First-principles data

1. Hg2ZnSeTe2 (space group Cm), (010) surface, 4.4 Å film: HSE03 E_vac − E_VBM 5.63 eV
2. La7Bi3N2 (space group Cmmm, #65), (010) facet, 12.7 Å film: PBEsol N(E) within ~0.2 eV of EF 0.818 states/eV per atom
3. Y3ScAl8 (space group R3m, #160), (10-11) facet, outermost layer Y, subsurface 3 Al and Sc: r2SCAN vacuum work function 3.54 eV
4. Sc2Rh4ZnSn (space group R-3m): r2SCAN D(EF) with spin-orbit interaction 0.15 per eV per atom
5. HfTe (space group P-6m2, #187): HSE06 computed energy gap 0.00 eV
6. Fe2Pd3CuAl6 (space group P-3m1, #164): PBEsol maximum magnetic moment on an individual atom 0.68 μB, μ_0M_s 0.00 T, absolute spin polarisation at the Fermi level 0.00 %, energy change from FM to the most stable non-FM ordering -6 meV per magnetic atom
7. Sr2ZnP2 (space group Cmc21, #36), P-on-Zn antisite: r²SCAN+rVV10 with HSE06 band edges (remark: further charges may be stable) unpaired electron count at charge +2 1, unpaired electron count at charge +1 0.00, unpaired electron count at charge 0 1, unpaired electron count at charge -1 0.00, unpaired electron count at charge -3 0.00
8. MnIr3 (space group I4/mmm, #139): r2SCAN vF (rms) 4.13 10⁵ m/s, plasma energy along the a direction 5.89 eV, ħω_p,b 5.89 eV, c-axis plasma frequency 3.61 eV
9. ZrAgGaAl (space group Pmmm, #47): r2SCAN elastic shear modulus 60.7 GPa, Young's modulus E 155 GPa, Poisson's ratio 0.27, density 7.00 g/cm3, bulk modulus under hydrostatic loading 113 GPa, A^U 0.27
10. amorphous ZrO2, Sn on Zr's site: HSE06 (remark: this method failed its lab check; a learned potential made the glass) site-to-site standard deviation of the ε(0/-1) transition level relative to the valence band maximum 0.28 eV, site-to-site standard deviation of the ε(-1/-2) transition level relative to the valence band maximum 0.13 eV, site-to-site standard deviation of the ε(0/-2) transition level relative to the valence band maximum 0.18 eV
11. UAs2 (space group Pnma), +3.6% biaxial strain in the (100) plane: PBEsol N(E) within ~0.4 eV of EF 1.947 states/eV per atom, spin polarization P close to the Fermi level 79.93 %, highest spin moment of any atom 1.762 μB, energy difference ΔE with respect to the unstrained lattice 17.89 meV per atom, mean in-plane stress (negative in compression) 3.733 GPa [measured: unstrained UAs2 (P4/nmm): ordered moment = 1.6 μB (for U, 4.2 K)]
12. KNaLi2S2 (space group P4mm, #99), neutral vacancy on the S sublattice (site 2 of 2), 24-atom cell: HSE06 computed largest spacing between adjacent energy levels near the Fermi level 2.291 eV, computed gap between the highest occupied and lowest unoccupied levels 0.982 eV
13. La3SiTe2 (space group Immm): r²SCAN+rVV10 hyperbolic spectral bandwidth Δ(ħω) 0.00 eV, average interband contribution to Im(ε) in the 800–2500 nm range 3.4
14. Hf2CSe (space group R3m, #160), (11-20) facet, 6.8 Å film: HSE03 computed energy gap 0.00 eV
15. Fd-3m MgCu2(110) on Pm-3m PrHg(110): r²SCAN+rVV10 ideal work of separation (W_sep) 2.35 J/m2, minimum distance across the interface d_min 2.56 Å, Φ(MgCu2) − Φ(PrHg) 0.731 eV
16. K4MnBr6 (space group R-3c, #167): r²SCAN+U+rVV10 mn* parallel to the (001) plane 0.43 m₀, effective mass of electrons along the crystallographic c axis 0.39 m₀
17. Sc3CuAu2Zn3 (space group P-62m, #189): r2SCAN Vzz(Sc) 1.57 ×10²¹ V/m², electric field gradient asymmetry η at the scandium nucleus 0.60, absolute value of the nuclear quadrupole coupling constant of scandium 8.36 MHz, highest Sc NQR frequency 1.72 MHz, Vzz(Cu) 0.73 ×10²¹ V/m², electric field gradient asymmetry η at the copper nucleus 0.00
18. bcc W(110) contact to tetragonal HfO2(100), fit 2: r²SCAN+rVV10 with HSE06 band edges (remark: this method failed a lab check: a barrier's change between two metals on one substrate) Schottky barrier height for electrons 2.08 eV, Schottky barrier height for holes 4.23 eV
19. Sc2Te3 (space group C2/m, #12): r²SCAN+rVV10 hole effective mass along the a axis 0.27 m₀, b-axis hole mass mh,b 0.29 m₀, effective hole mass along the ab-plane normal 0.40 m₀
20. Ca5Pt2Ga (space group I4/mcm): r2SCAN ε″ (interband, 3 eV) 5.9, ε″ (interband, 5 eV) 4.2
21. Ba3Bi2(PO4)4 (space group C2/c, #15), (20-1) facet, outermost layer BiO, subsurface 3 O: r2SCAN surface energy 0.59 J/m2
22. CoBeB3 (space group Pmn21, #31): PBEsol mean atomic volume 7.5 Å3/atom
23. La2YScS6 (space group P21/c, #14), at 300 K: r2SCAN lattice thermal conductivity (kL) 1.7 W/m-K, isotopically pure lattice thermal conductivity 1.7 W/m-K, κph with boundary scattering for 100 nm grains 1.3 W/m-K, thermal diffusivity α (lattice only) 1.1 mm²/s, volumetric heat capacity at constant volume 1.59 MJ/(m³ K), heat-capacity-weighted anharmonic linewidth (% of frequency) 2.5
24. Cu2InAlSe3S (space group P1): r²SCAN+SOC (remark: The undoped crystal's own electrons and holes change the coefficient by 10 μV/K or more up to 10¹⁹ per cm³ at 900 K, and the second set's often at heavier doping and lower temperature too. Those values hang on the gap, and on giving electrons and holes the same relaxation time. r2SCAN usually makes a gap too narrow. HSE06 gives these bands a gap of 1.55 eV) undoped Seebeck coefficient at 600 K -500 μV/K, undoped Seebeck coefficient at 900 K -333 μV/K
25. CuSi–a-HfO2 interface: r2SCAN (remark: a learned potential made the glass; this method failed a lab check: effective work function on HfO₂) metal gate effective work function 3.918 eV
26. Ruddlesden-Popper Ba2ZrO4 (space group I4/mmm, #139): PBEsol total (electronic + ionic) dielectric constant 46.3
27. Pb9O4Br10 (space group P4/n, #85), (001) facet, outermost layer a half layer of Br, subsurface 5 Br: r²SCAN+rVV10 ESS − EV (filled surface states) 0.12 eV, azimuthally averaged tensile surface stress 0.6 N/m
28. NaZnHP2O7 (space group P-1, #2): r2SCAN mean Na on-site force constant 41 N/m, mean Zn on-site force constant 134 N/m, mean H on-site force constant 146 N/m, mean P on-site force constant 1032 N/m, mean O on-site force constant 374 N/m
29. FeCoGaAl (space group Pmmm, #47): r²SCAN+SOC orbital contribution to the Fe magnetic moment with spins oriented along the a axis 0.067 μB, orbital contribution to the Al magnetic moment with spins oriented along the a axis 0.002 μB, orbital contribution to the Co magnetic moment with spins oriented along the c axis 0.041 μB, orbital contribution to the Al magnetic moment with spins oriented along the c axis 0.002 μB
30. MoN on 3C-SiC(001): r²SCAN with HSE06 band edges (remark: this method failed its lab check) Schottky barrier height for electrons -0.03 eV, Schottky barrier height for holes 2.25 eV
31. Ca2SiF8 (space group C2/m): r2SCAN electron effective mass me* along the b direction 0.50 m₀, electron effective mass along an axis tilted 21 degrees from [101] 0.63 m₀, electron effective mass along an axis tilted 19 degrees from [10−1] 0.72 m₀
32. Ba2YGaTe5 (space group Cmc21): vdW-DF2 formation energy from the elements -1.38 eV/atom